Simulation summary

Hf<sub>2</sub>ZrNiPd<sub>3</sub>As<sub>4</sub> in Pm; r²SCAN with spin–orbit coupling (remark: The undoped crystal's own electrons and holes change the coefficient by 10 μV/K or more up to 10²⁰ per cm³ at 300 K, up to 10²¹ at 600 K and up to 10²¹ at 900 K, and the second set's often at heavier doping and lower temperature too. Those values, of which some even have their sign reversed, hang on the overlap, and on giving electrons and holes the same relaxation time. r2SCAN can close a real gap. HSE06 gives these bands no gap); undoped conductivity over relaxation time (best conducting, 300 K): 26 ×10¹⁸ per Ω m s; undoped conductivity over relaxation time (best conducting, 600 K): 29 ×10¹⁸ per Ω m s; undoped conductivity over relaxation time (best conducting, 900 K): 33 ×10¹⁸ per Ω m s; undoped conductivity over relaxation time (second, 300 K): 20 ×10¹⁸ per Ω m s; undoped conductivity over relaxation time (second, 600 K): 23 ×10¹⁸ per Ω m s; undoped conductivity over relaxation time (second, 900 K): 25 ×10¹⁸ per Ω m s
NiSi<sub>3</sub>P<sub>4</sub> in I-42m; r²SCAN with spin–orbit coupling (remark: The undoped crystal's own electrons and holes change the coefficient by 10 μV/K or more up to 10¹⁹ per cm³ at 600 K and up to 10²⁰ at 900 K, and the second set's often at heavier doping and lower temperature too. Those values hang on the gap, and on giving electrons and holes the same relaxation time. r2SCAN usually makes a gap too narrow. HSE06 gives these bands a gap of 0.90 eV); undoped conductivity over relaxation time (a, 300 K): 0.00097 ×10¹⁸ per Ω m s; undoped conductivity over relaxation time (a, 600 K): 0.19 ×10¹⁸ per Ω m s; undoped conductivity over relaxation time (a, 900 K): 1.6 ×10¹⁸ per Ω m s; undoped conductivity over relaxation time (c, 300 K): 0.00062 ×10¹⁸ per Ω m s; undoped conductivity over relaxation time (c, 600 K): 0.13 ×10¹⁸ per Ω m s; undoped conductivity over relaxation time (c, 900 K): 1.0 ×10¹⁸ per Ω m s
Zn<sub>3</sub>Sb<sub>2</sub> in C2/m; r²SCAN with spin–orbit coupling (remark: The undoped crystal's own electrons and holes change the coefficient by 10 μV/K or more up to 10²⁰ per cm³ at 300 K, up to 10²⁰ at 600 K and up to 10²⁰ at 900 K, and the second set's often at heavier doping and lower temperature too. Those values, of which some even have their sign reversed, hang on the overlap, and on giving electrons and holes the same relaxation time. r2SCAN can close a real gap. HSE06 gives these bands no gap); undoped conductivity over relaxation time (best conducting, 300 K): 15 ×10¹⁸ per Ω m s; undoped conductivity over relaxation time (best conducting, 600 K): 20 ×10¹⁸ per Ω m s; undoped conductivity over relaxation time (best conducting, 900 K): 24 ×10¹⁸ per Ω m s; undoped conductivity over relaxation time (second, 300 K): 9.7 ×10¹⁸ per Ω m s; undoped conductivity over relaxation time (second, 600 K): 12 ×10¹⁸ per Ω m s; undoped conductivity over relaxation time (second, 900 K): 15 ×10¹⁸ per Ω m s
Bi<sub>2</sub>Te<sub>3</sub> in C2/m; r²SCAN with spin–orbit coupling (remark: The undoped crystal's own electrons and holes change the coefficient by 10 μV/K or more up to 10¹⁹ per cm³ at 300 K, up to 10²⁰ at 600 K and up to 10²⁰ at 900 K, and the second set's often at heavier doping and lower temperature too. Those values, of which some even have their sign reversed, hang on the gap, and on giving electrons and holes the same relaxation time. r2SCAN usually makes a gap too narrow. HSE06 gives these bands a gap of 0.13 eV); undoped conductivity over relaxation time (third, 300 K): 0.55 ×10¹⁸ per Ω m s; undoped conductivity over relaxation time (third, 600 K): 2.5 ×10¹⁸ per Ω m s; undoped conductivity over relaxation time (third, 900 K): 5.2 ×10¹⁸ per Ω m s
delafossite-type CuNbN<sub>2</sub>; r²SCAN with spin–orbit coupling (remark: The undoped crystal's own electrons and holes change the coefficient by 10 μV/K or more up to 10¹⁸ per cm³ at 600 K and up to 10¹⁹ at 900 K, and the second set's often at heavier doping and lower temperature too. Those values hang on the gap, and on giving electrons and holes the same relaxation time. r2SCAN usually makes a gap too narrow. HSE06 gives these bands a gap of 1.12 eV); undoped conductivity over relaxation time (300 K): 0.00051 ×10¹⁸ per Ω m s; undoped conductivity over relaxation time (600 K): 0.091 ×10¹⁸ per Ω m s; undoped conductivity over relaxation time (900 K): 0.73 ×10¹⁸ per Ω m s
Cu2InAlSe2S2 in P1; HSE06 with spin–orbit coupling; undoped conductivity over relaxation time (best conducting, 900 K): 0.00016 ×10¹⁸ per Ω m s; undoped conductivity over relaxation time (second, 900 K): 0.00015 ×10¹⁸ per Ω m s; undoped conductivity over relaxation time (third, 900 K): 0.00013 ×10¹⁸ per Ω m s
ordered CdTe<sub>0.5</sub>Se<sub>0.5</sub> in R3m; HSE06 with spin–orbit coupling; undoped conductivity over relaxation time (600 K): 0.0014 ×10¹⁸ per Ω m s; undoped conductivity over relaxation time (900 K): 0.032 ×10¹⁸ per Ω m s
AgBi2CuO2Se2 in P-4m2; r²SCAN with spin–orbit coupling (remark: The undoped crystal's own electrons and holes change the coefficient by 10 μV/K or more up to 10¹⁹ per cm³ at 600 K and up to 10²⁰ at 900 K, and the second set's often at heavier doping and lower temperature too. Those values, of which some even have their sign reversed, hang on the gap, and on giving electrons and holes the same relaxation time. r2SCAN usually makes a gap too narrow. HSE06 gives these bands a gap of 0.83 eV); undoped conductivity over relaxation time (300 K): 0.0012 ×10¹⁸ per Ω m s; undoped conductivity over relaxation time (600 K): 0.17 ×10¹⁸ per Ω m s; undoped conductivity over relaxation time (900 K): 1.1 ×10¹⁸ per Ω m s
ScInS<sub>2</sub> in R-3m; HSE06 with spin–orbit coupling; undoped conductivity over relaxation time (a, 600 K): 0.0014 ×10¹⁸ per Ω m s; undoped conductivity over relaxation time (a, 900 K): 0.038 ×10¹⁸ per Ω m s; undoped conductivity over relaxation time (c, 600 K): 0.0040 ×10¹⁸ per Ω m s; undoped conductivity over relaxation time (c, 900 K): 0.099 ×10¹⁸ per Ω m s
PtSi<sub>3</sub>P<sub>2</sub> in P1; r²SCAN with spin–orbit coupling (remark: The undoped crystal's own electrons and holes change the coefficient by 10 μV/K or more up to 10¹⁹ per cm³ at 900 K, and the second set's often at heavier doping and lower temperature too. Those values hang on the gap, and on giving electrons and holes the same relaxation time. r2SCAN usually makes a gap too narrow. HSE06 gives these bands a gap of 1.00 eV); undoped conductivity over relaxation time (600 K): 0.0059 ×10¹⁸ per Ω m s; undoped conductivity over relaxation time (900 K): 0.11 ×10¹⁸ per Ω m s
ordered CdSe<sub>0.5</sub>S<sub>0.5</sub> in P-4m2; r²SCAN with spin–orbit coupling; undoped conductivity over relaxation time (a, 900 K): 0.0036 ×10¹⁸ per Ω m s; undoped conductivity over relaxation time (c, 900 K): 0.0036 ×10¹⁸ per Ω m s
CuInSeS in Cc; r²SCAN with spin–orbit coupling (remark: The undoped crystal's own electrons and holes change the coefficient by 10 μV/K or more up to 10¹⁸ per cm³ at 300 K, up to 10¹⁹ at 600 K and up to 10²⁰ at 900 K, and the second set's often at heavier doping and lower temperature too. Those values, of which some even have their sign reversed, hang on the gap, and on giving electrons and holes the same relaxation time. r2SCAN usually makes a gap too narrow. HSE06 gives these bands a gap of 1.00 eV); undoped conductivity over relaxation time (300 K): 0.016 ×10¹⁸ per Ω m s; undoped conductivity over relaxation time (600 K): 0.42 ×10¹⁸ per Ω m s; undoped conductivity over relaxation time (900 K): 1.5 ×10¹⁸ per Ω m s
PtSiS in Pca21; HSE06 with spin–orbit coupling; undoped conductivity over relaxation time (a, 900 K): 0.00016 ×10¹⁸ per Ω m s; undoped conductivity over relaxation time (b, 900 K): 0.00014 ×10¹⁸ per Ω m s; undoped conductivity over relaxation time (c, 900 K): 0.00016 ×10¹⁸ per Ω m s
Ca<sub>3</sub>SnTe<sub>4</sub> in P4/mmm; HSE06 with spin–orbit coupling; undoped conductivity over relaxation time (600 K): 0.0024 ×10¹⁸ per Ω m s; undoped conductivity over relaxation time (900 K): 0.063 ×10¹⁸ per Ω m s
SnAs<sub>4</sub>Te<sub>7</sub> in P-3m1; HSE06 with spin–orbit coupling; undoped conductivity over relaxation time (300 K): 0.16 ×10¹⁸ per Ω m s; undoped conductivity over relaxation time (600 K): 1.4 ×10¹⁸ per Ω m s; undoped conductivity over relaxation time (900 K): 3.3 ×10¹⁸ per Ω m s
NaNbO2 in P63/mmc; r²SCAN with spin–orbit coupling; undoped conductivity over relaxation time (900 K): 0.00027 ×10¹⁸ per Ω m s
AgCd<sub>2</sub>AlSe<sub>4</sub> in I-42m; r²SCAN with spin–orbit coupling; undoped conductivity over relaxation time (a, 900 K): 0.0033 ×10¹⁸ per Ω m s; undoped conductivity over relaxation time (c, 900 K): 0.0033 ×10¹⁸ per Ω m s
SrP in P-62m; r²SCAN with spin–orbit coupling (remark: The undoped crystal's own electrons and holes change the coefficient by 10 μV/K or more up to 10¹⁹ per cm³ at 900 K, and the second set's often at heavier doping and lower temperature too. Those values hang on the gap, and on giving electrons and holes the same relaxation time. r2SCAN usually makes a gap too narrow. HSE06 gives these bands a gap of 1.12 eV); undoped conductivity over relaxation time (600 K): 0.0040 ×10¹⁸ per Ω m s; undoped conductivity over relaxation time (900 K): 0.084 ×10¹⁸ per Ω m s
OsSbTe in P21/c; r²SCAN with spin–orbit coupling (remark: The undoped crystal's own electrons and holes change the coefficient by 10 μV/K or more up to 10¹⁹ per cm³ at 900 K, and the second set's often at heavier doping and lower temperature too. Those values hang on the gap, and on giving electrons and holes the same relaxation time. r2SCAN usually makes a gap too narrow. HSE06 gives these bands a gap of 1.34 eV); undoped conductivity over relaxation time (600 K): 0.0011 ×10¹⁸ per Ω m s; undoped conductivity over relaxation time (900 K): 0.037 ×10¹⁸ per Ω m s
ordered HfSe<sub>1.5</sub>S<sub>0.5</sub> in P-3m1; HSE06 with spin–orbit coupling; undoped conductivity over relaxation time (a, 600 K): 0.00032 ×10¹⁸ per Ω m s; undoped conductivity over relaxation time (a, 900 K): 0.020 ×10¹⁸ per Ω m s; undoped conductivity over relaxation time (c, 600 K): 0.00011 ×10¹⁸ per Ω m s; undoped conductivity over relaxation time (c, 900 K): 0.0069 ×10¹⁸ per Ω m s
Hf<sub>2</sub>Ni<sub>2</sub>GaBi in I-42d; r²SCAN with spin–orbit coupling (remark: The undoped crystal's own electrons and holes change the coefficient by 10 μV/K or more up to 10¹⁹ per cm³ at 600 K and up to 10²⁰ at 900 K, and the second set's often at heavier doping and lower temperature too. Those values, of which some even have their sign reversed, hang on the gap, and on giving electrons and holes the same relaxation time. HSE06 gives these bands a gap of 0.42 eV); undoped conductivity over relaxation time (300 K): 0.00052 ×10¹⁸ per Ω m s; undoped conductivity over relaxation time (600 K): 0.13 ×10¹⁸ per Ω m s; undoped conductivity over relaxation time (900 K): 1.1 ×10¹⁸ per Ω m s
WN2 in Fd-3m; HSE06 with spin–orbit coupling; undoped conductivity over relaxation time (900 K): 0.0039 ×10¹⁸ per Ω m s
Ba2ZnBi2 in Ibam; r²SCAN with spin–orbit coupling (remark: The undoped crystal's own electrons and holes change the coefficient by 10 μV/K or more up to 10²⁰ per cm³ at 300 K, up to 10²⁰ at 600 K and up to 10²⁰ at 900 K, and the second set's often at heavier doping and lower temperature too. Those values hang on the overlap, and on giving electrons and holes the same relaxation time. r2SCAN can close a real gap. HSE06 gives these bands no gap); undoped conductivity over relaxation time (300 K): 6.6 ×10¹⁸ per Ω m s; undoped conductivity over relaxation time (600 K): 9.3 ×10¹⁸ per Ω m s; undoped conductivity over relaxation time (900 K): 13 ×10¹⁸ per Ω m s
CuAl<sub>3</sub>P<sub>2</sub>Se<sub>2</sub> in P-4m2; HSE06 with spin–orbit coupling; undoped conductivity over relaxation time (a, 900 K): 0.00015 ×10¹⁸ per Ω m s; undoped conductivity over relaxation time (c, 900 K): 3e-05 ×10¹⁸ per Ω m s
IrBiAs in P2<sub>1</sub>/c; HSE06 with spin–orbit coupling; undoped conductivity over relaxation time (best conducting, 300 K): 0.0048 ×10¹⁸ per Ω m s; undoped conductivity over relaxation time (best conducting, 600 K): 0.34 ×10¹⁸ per Ω m s; undoped conductivity over relaxation time (best conducting, 900 K): 1.8 ×10¹⁸ per Ω m s; undoped conductivity over relaxation time (second, 300 K): 0.0033 ×10¹⁸ per Ω m s; undoped conductivity over relaxation time (second, 600 K): 0.28 ×10¹⁸ per Ω m s; undoped conductivity over relaxation time (second, 900 K): 1.6 ×10¹⁸ per Ω m s
Zn<sub>2</sub>SiTe<sub>4</sub> in I-42m; HSE06 with spin–orbit coupling; undoped conductivity over relaxation time (a, 900 K): 0.00017 ×10¹⁸ per Ω m s; undoped conductivity over relaxation time (c, 900 K): 0.00016 ×10¹⁸ per Ω m s
Nd<sub>2</sub>Pt<sub>2</sub>O<sub>7</sub> in Fd-3m; r²SCAN with spin–orbit coupling (remark: The undoped crystal's own electrons and holes change the coefficient by 10 μV/K or more up to 10¹⁸ per cm³ at 900 K, and the second set's often at heavier doping and lower temperature too. Those values hang on the gap, and on giving electrons and holes the same relaxation time. r2SCAN usually makes a gap too narrow. In the DFT code and without spin-orbit coupling, HSE06 gives these bands a gap of 2.67 eV; The holes are so heavy that they may hop rather than move in bands, which the calculation assumes); undoped conductivity over relaxation time (900 K): 0.0065 ×10¹⁸ per Ω m s
AgIn<sub>2</sub>AsS<sub>2</sub> in I-4m2; HSE06 with spin–orbit coupling; undoped conductivity over relaxation time (a, 600 K): 0.0022 ×10¹⁸ per Ω m s; undoped conductivity over relaxation time (a, 900 K): 0.052 ×10¹⁸ per Ω m s; undoped conductivity over relaxation time (c, 600 K): 0.0018 ×10¹⁸ per Ω m s; undoped conductivity over relaxation time (c, 900 K): 0.042 ×10¹⁸ per Ω m s
AgAlTeSe in Cc; r²SCAN with spin–orbit coupling; undoped conductivity over relaxation time (900 K): 0.00020 ×10¹⁸ per Ω m s
Sr<sub>2</sub>Ca<sub>2</sub>Bi<sub>2</sub>Se in I4/mmm; r²SCAN with spin–orbit coupling (remark: The undoped crystal's own electrons and holes change the coefficient by 10 μV/K or more up to 10¹⁸ per cm³ at 900 K, and the second set's often at heavier doping and lower temperature too. Those values hang on the gap, and on giving electrons and holes the same relaxation time. r2SCAN usually makes a gap too narrow. HSE06 gives these bands a gap of 0.48 eV); undoped conductivity over relaxation time (300 K): 9.9e-06 ×10¹⁸ per Ω m s; undoped conductivity over relaxation time (600 K): 0.0086 ×10¹⁸ per Ω m s; undoped conductivity over relaxation time (900 K): 0.11 ×10¹⁸ per Ω m s
Sb<sub>2</sub>OSe<sub>2</sub> in C2/m; r²SCAN with spin–orbit coupling (remark: The undoped crystal's own electrons and holes change the coefficient by 10 μV/K or more up to 10¹⁹ per cm³ at 900 K, and the second set's often at heavier doping and lower temperature too. Those values, of which some even have their sign reversed, hang on the gap, and on giving electrons and holes the same relaxation time. r2SCAN usually makes a gap too narrow. HSE06 gives these bands a gap of 1.35 eV); undoped conductivity over relaxation time (600 K): 0.00087 ×10¹⁸ per Ω m s; undoped conductivity over relaxation time (900 K): 0.045 ×10¹⁸ per Ω m s
Ag2InGaTe4 in I-42m; r²SCAN with spin–orbit coupling (remark: The undoped crystal's own electrons and holes change the coefficient by 10 μV/K or more up to 10¹⁸ per cm³ at 300 K, up to 10¹⁹ at 600 K and up to 10²⁰ at 900 K, and the second set's often at heavier doping and lower temperature too. Those values, of which some even have their sign reversed, hang on the gap, and on giving electrons and holes the same relaxation time. r2SCAN usually makes a gap too narrow. HSE06 gives these bands a gap of 0.43 eV); undoped conductivity over relaxation time (a, 300 K): 0.19 ×10¹⁸ per Ω m s; undoped conductivity over relaxation time (a, 600 K): 0.83 ×10¹⁸ per Ω m s; undoped conductivity over relaxation time (a, 900 K): 2.2 ×10¹⁸ per Ω m s; undoped conductivity over relaxation time (c, 300 K): 0.11 ×10¹⁸ per Ω m s; undoped conductivity over relaxation time (c, 600 K): 0.60 ×10¹⁸ per Ω m s; undoped conductivity over relaxation time (c, 900 K): 1.7 ×10¹⁸ per Ω m s